| Crystal | Space group | System | measured | Theory | Remark | Result |
|---|---|---|---|---|---|---|
| Ta4ReWCr2 | Pmm2, orthorhombic | - | - | r2SCAN meta-GGA | - | V/N 15.6 A^3/atom |
| SrMn2F6 | C2/m, monoclinic | - | - | HSE06 hybrid DFT | not the ground state | minimum interatomic distance 2.052 Å |
| alpha-lithium nitridoborate | - | at 5 GPa | - | PET-OMat-S (machine-learned potential) | - | lowest zone-centre optic mode frequency (negative when imaginary) 95.14 cm^-1 |
| SrMg5In6 | Cmmm, orthorhombic | - | - | r2SCAN meta-GGA | - | plasma frequency 6.24 eV; Fermi velocity vF (rms) 9.66 ×10⁵ m/s; resistivity–mean free path product (ρλ) 12.9 ×10⁻¹⁶ Ω m²; minimum unscreened plasma frequency 5.91 eV; maximum plasma energy ħω_p 6.51 eV; resistivity scaling figure of merit ρλ for the best axis 12.1 ×10⁻¹⁶ Ω m² |
| NaPb2BiSe4 | P2/m, monoclinic | - | - | HSE06 hybrid DFT | - | calculated lowest direct bandgap 0.48 eV; calculated band-gap energy (incl. SOC) 0.07 eV; calculated min. direct gap (incl. SOC) 0.47 eV |
| NaSr2YSe4 | P2/m, monoclinic | - | - | r2SCAN+rVV10 | - | effective mass of electrons 0.45 m_0 |
| Rb2Ag2CaBr6 | C2/m | - | - | r2SCAN+rVV10 | - | mean Bader effective charge QB of Rb 0.86 e; mean Bader effective charge QB of Ag 0.47 e; mean Bader effective charge QB of Ca 1.56 e; mean Bader effective charge QB of Br -0.70 e |
| UHO | F-43m, cubic | - | - | r2SCAN meta-GGA | - | V/N 13.6 A^3/atom |
| AlSnO3 | P-31m, trigonal | Cd_Al, site fraction 1/6 | - | PET-OMat-S+D3(BJ) (machine-learned potential) | - | substitutional energy 7.47 eV |
| BaCuTe2Se4 | I-42m | - | - | r2SCAN+rVV10 | - | colour parameter L* 64; a* 4; CIE 1976 b* coordinate 3; chroma in the CIE L*a*b* colour space 6 |
| YNiAl3 | Pnma, orthorhombic | - | - | r2SCAN meta-GGA | - | EPC constant λ 0.26; percentage of the electron-phonon coupling constant λ from the three lowest branches 9 %; superconducting critical temperature Tc 0.00 K; anisotropic superconducting transition temperature 0.00 K; electronic heat capacity coefficient renormalised by electron-phonon coupling 5.3 mJ/(K² mol of formula units); electronic density of states N(EF) for both spin directions 0.36 per eV per atom |
| wurtzite-stannite Ag2HgSnSe4 | - | Au_Hg, site fraction 1/4 | - | r2SCAN meta-GGA | - | cell parameter a 8.354 Å; unit-cell edge length b 7.505 Å; lattice constant c 7.095 Å; mean distance between the dopant and its 4 nearest neighbours 2.644 Å; relative change in mean atomic volume -1.357 % |
| β-lead(II) fluoride | - | - | band gap = 5.0 eV (CaF2 type, approximate), band gap = 5.0 eV (cubic) | HSE06 hybrid DFT | - | calculated lowest direct bandgap 5.86 eV; calculated band-gap energy (incl. SOC) 5.34 eV; calculated min. direct gap (incl. SOC) 5.47 eV |
| Sr2SnGeN | P21/m | - | - | r2SCAN+rVV10 | - | elastic modulus c44 35.1 GPa; elastic modulus c55 22.2 GPa; elastic modulus c66 27.9 GPa; elastic modulus c15 2.8 GPa; elastic modulus c25 1.4 GPa; elastic modulus c35 -2.8 GPa |
| HfTa3Ni2 | Fmm2, orthorhombic | - | - | r2SCAN meta-GGA | metallic, and in good metals electrons carry most of the heat | Pugh's ductility index (B/G) 3.47; longitudinal sound velocity 4.42 km s⁻¹; vt 2.02 km s⁻¹; Debye-averaged speed of sound 2.27 km s⁻¹; TD 269 K; κL,min 0.74 W m-1 K-1 |
| Na3Li3In2F12 | Ia-3d | - | - | r2SCAN meta-GGA | - | number of 5s electrons per indium atom in filled states 0.4; indium 5s band centre (filled states only, valence band top at zero) -3.63 eV; number of 5p electrons per indium atom in filled states 0.5; indium 5p band centre (filled states only, valence band top at zero) -2.09 eV; number of 2p electrons per fluorine atom in filled states 5.7; fluorine 2p band centre (filled states only, valence band top at zero) -1.02 eV |
| Ca3P2 | P-3m1 | - | - | r2SCAN+rVV10 | - | mean Ca Bader volume 15.1 Å3; mean P Bader volume 42.7 Å3 |
| Pd5TlAs | P4/mmm, tetragonal | - | - | r2SCAN meta-GGA | - | shear modulus 52.9 GPa; Young's modulus 142 GPa; negative ratio of transverse to axial strain 0.34; density ρ 11.7 g cm⁻³; bulk modulus −V(∂P/∂V) 152 GPa; universal elastic anisotropy index 0.41 |
| PdAg2 (001) | I4/mmm, tetragonal | d_slab = 17.8 Å | - | DFT-LDA | - | calculated VBM–CBM gap 0.00 eV |
| scheelite-type NaTcO4 | I41/a | at 300 K | - | r2SCAN meta-GGA | - | thermal-conductivity-weighted median phonon group velocity 1.7 km s⁻¹ |
| Ba2AuAs3 | Fmmm | - | - | r2SCAN+rVV10 | - | imaginary part of the dielectric constant due to interband transitions at 3 eV 11; imaginary part of the dielectric constant due to interband transitions at 5 eV 6.4 |
| Bi3As | R3m | - | - | r2SCAN+rVV10 | - | calculated VBM–CBM gap 0.00 eV |
| Cu2MnAl Heusler alloy (100) | - | terminated by 2 Cu, with MnAl beneath and, on the other side, MnAl-terminated, with 2 Cu beneath | - | r2SCAN meta-GGA | - | averaged surface energy E_surf 1.86 J/m²; mean tensile surface stress averaged over in-plane directions 2.8 N/m |
| SrCuInP2 | C2/m, monoclinic | - | - | r2SCAN meta-GGA | - | V/N 24.2 A^3/atom |